Calculated properties

Crystal; Symmetry; Theory; Calculated band gap [eV]
Rb3NbO8; I-42m; HSE06@PBE; 5.16
InGaPSb; P4mm; AM05; 0.00